Simulation summary

trigonal CaMg2Sb2 (0001) covered by cubic SrF2 (111) by r2SCAN+rVV10 => work of separation 0.604 J/m², shortest distance across 1.98 Å, interface dipole -0.408 eV